Calculated properties

Q: What does r²SCAN+rVV10 give for Ba2PtUS6 in I4/m?
A: The average Bader volume of Ba is 26.9 Å3, the average Bader volume of Pt is 19.0 Å3, the average Bader volume of U is 17.2 Å3 and the average Bader volume of S is 26.3 Å3.

Q: What does DFT-r2SCAN give for Sr2Pd7In12 in P-6?
A: The V/N is 22 Å3/atom.

Task: estimate the SevenNet-0 (machine-learned potential) result for Y4Al3GaO12 in P-1.
Answer: lowest optical phonon frequency at Γ (imaginary shown as negative) 108.6 cm⁻¹

Task: estimate the DFT-r2SCAN result for In$_6$Au$_3$Sr$_2$ in P$\bar{6}$2m.
Answer: zz component of the Sr electric-field-gradient tensor in its principal axis system -0.91 ×10²¹ V/m², Sr-site field-gradient asymmetry parameter 0.00, Sr quadrupolar coupling constant C$_Q$ (absolute value) 6.71 MHz and highest NQR transition frequency for Sr 1.12 MHz

Task: estimate the DFT-r2SCAN result for Ti$_3$CaSr$_2$O$_9$ in P4/mmm.
Answer: average Bader volume of Sr 15.5 Å3, average Bader volume of Ca 12.2 Å3, average Bader volume of Ti 6.6 Å3 and average Bader volume of O 12.6 Å3

Task: estimate the DFT-r2SCAN result for barium uranate (BaUO$_4$) in Pbcm.
Answer: high-frequency dielectric constant 4.39, ionic dielectric constant 10.8, n 2.09, birefringence Δn 0.131, below-bandgap Fresnel reflectance 0.125 and optical polarizability 12.3 Å³ per formula unit

Task: estimate the r²SCAN with hybrid band edges result for Zn$_{0.9}$Ga$_{0.1}$O$_{0.76}$N$_{0.19}$/GaN (remark: a learned potential made the glass; this method failed a lab check: barrier for electrons).
Answer: conduction band lineup (Zn$_{0.9}$Ga$_{0.1}$O$_{0.76}$N$_{0.19}$ measured from GaN) -0.812 eV

Task: estimate the r²SCAN+rVV10 result for a film of YRh$_2$(110) [Fd$\bar{3}$m] on CuBS$_2$(101) [I$\bar{4}$2d] (remark: this method failed a lab check: work of separation).
Answer: work of separation 2.33 J/m²

Q: What does DFT-r2SCAN give for Zr$_2$SiGeO$_8$ in I$\bar{4}$m2?
A: The theoretical energy band gap is 5.2 eV.

Q: What does r²SCAN+rVV10 give for Cu$_2$Tl$_2$SiTe$_4$ in Ibam?
A: The V/N is 28 Å3/atom.

Task: estimate the DFT-r2SCAN result for the 193Ir Mössbauer parameters of PdIrSc$_2$ in Fm$\bar{3}$m.
Answer: Ir isomer shift δ (vs. Ir metal) 2.00 mm/s and Mössbauer quadrupole splitting of iridium 0.00 mm/s

Task: estimate the DFT-r2SCAN result for RhNaTeO$_6$ in P$\bar{3}$1c.
Answer: V/N 13 Å3/atom